First-principles data

At the PBEsol level, Ti3Si5C8 in P3m1, no. 156 shows a unit cell volume of 180.3 Å³ and a number of atoms in the cell of 16.
At the r2SCAN level, Ba3CdTi2O8 in P-3m1, no. 164 shows a unit cell volume of 229.6 Å³ and a number of formula units Z of 1.
According to PBEsol, La5ThAlGe5 in P21/m, no. 11 has a unit cell volume (24 atoms) of 624.7 Å³ and a volume per atom of 26.03 Å³.
At the AM05 level, Ti3Ge4Si2 in C222, no. 21 shows a unit cell volume (18 atoms) of 266.7 Å³.
At the SevenNet-0+D3(BJ) (machine-learned potential) level, CsLiTa2O6 in Pmm2, no. 25 (remark: doubtful: it relaxed to a cell whose proportions differ from the given one's by over 8%) shows a unit cell volume of 163.9 Å³ and a number of formula units Z of 1.
According to r2SCAN, LiSc2NbO6 in R3, no. 146 has a unit cell volume (hexagonal axes) of 340.8 Å³ and a number of atoms in the cell of 30.
According to HISS, CaMgRh2C2 in Fmmm, no. 69 has a unit cell volume of 703.1 Å³, a number of atoms in the cell of 48 and a volume per atom of 14.65 Å³.
At the HSE03 level, CoNiAs in P4/nmm, no. 129 shows a unit cell volume of 72.07 Å³ and a number of formula units Z of 2.
According to MACE-MPA-0 (machine-learned potential), Cs2FeBrF6 in I4/mmm, no. 139 has a unit cell volume (20 atoms) of 413.7 Å³ and a volume per atom of 20.68 Å³.
According to r2SCAN, Mg2Ni4Cu2B in I4/mmm, no. 139 has a unit cell volume of 207.9 Å³ and a number of atoms in the cell of 18.
According to r2SCAN, RaBaO2 in P4/mmm, no. 123 has a unit cell volume (Z = 1) of 89.76 Å³ and a volume per atom of 22.44 Å³.
At the r2SCAN+rVV10 level, Y2P4O13 in C2/c, no. 15 shows a unit cell volume of 969.8 Å³ and a number of formula units Z of 4.
According to PET-OMAD-S (machine-learned potential), CsCl-type RhIn in Pm-3m has a unit cell volume of 32.41 Å³ and a number of atoms in the cell of 2.
According to PET-OMat-S (machine-learned potential), LiVPO in Pmma (remark: doubtful: it relaxed to a cell whose proportions differ from the given one's by over 8%) has a unit cell volume of 113.9 Å³ and a number of atoms in the cell of 8.
According to r2SCAN+rVV10, Li2PtF6 in P42/mnm has a unit cell volume (Z = 2) of 191.0 Å³.
At the r2SCAN level, Fe2Co2Ga in R-3m, no. 166 shows a unit cell volume (hexagonal axes, 15 atoms) of 175.5 Å³.
At the OFR2 level, rock-salt CrN in Fm-3m shows a unit cell volume of 69.36 Å³, a number of atoms in the cell of 8 and a volume per atom of 8.670 Å³.
According to r2SCAN, Sb2AlP2As in P3m1, no. 156 has a unit cell volume (6 atoms) of 181.8 Å³.
According to r2SCAN+rVV10, ZnGe3O4 in Pmm2, no. 25 has a unit cell volume (Z = 1) of 115.6 Å³.
At the PET-OMat-S (machine-learned potential) level, NbCoAl in Pnma shows a unit cell volume (12 atoms) of 175.9 Å³.
At the PBEsol level, MgY2Ni4Ge3 in P-4m2, no. 115 shows a unit cell volume of 158.9 Å³, a number of atoms in the cell of 10 and a volume per atom of 15.89 Å³.
At the LDA level, Pb3Zn2S2Te3 in Imm2 shows a unit cell volume of 631.8 Å³ and a number of atoms in the cell of 20.
According to r2SCAN, Ni4TiGeO8 in F-43m, no. 216 (remark: not the ground state) has a unit cell volume of 565.9 Å³, a number of formula units Z of 4 and a volume per atom of 10.11 Å³.
At the r2SCAN level, Hf2CuGa in Fm-3m, no. 225 shows a unit cell volume of 276.8 Å³, a number of formula units Z of 4 and a volume per atom of 17.30 Å³.
According to r2SCAN, Sc8Ru2Au in Imm2, no. 44 has a unit cell volume of 451.9 Å³ and a number of atoms in the cell of 22.
According to r2SCAN+U, Mg10Mn3O16 in Pmmm, no. 47 has a unit cell volume of 290.3 Å³, a number of atoms in the cell of 29 and a volume per atom of 10.01 Å³.
According to rVV10, AsP in P21/m has a unit cell volume (4 atoms) of 94.94 Å³.
According to PBEsol, Au2ZnSiTe4 in I-4, no. 82 has a unit cell volume (16 atoms) of 457.1 Å³ and a volume per atom of 28.57 Å³.
At the r2SCAN level, NaInS2 in R-3m, no. 166 shows a unit cell volume (hexagonal axes, 12 atoms) of 251.9 Å³ and a volume per atom of 20.99 Å³.
According to vdW-DF, RbLaSe2 in R-3m, no. 166 has a unit cell volume (hexagonal axes, 12 atoms) of 435.0 Å³ and a volume per atom of 36.25 Å³.
At the r2SCAN level, Sr2AlInBi4 in Pmma shows a unit cell volume (16 atoms) of 489.1 Å³.
According to PET-OMAD-S (machine-learned potential), HfTiSi2 in Cmmm, no. 65 has a unit cell volume (8 atoms) of 126.0 Å³ and a volume per atom of 15.75 Å³.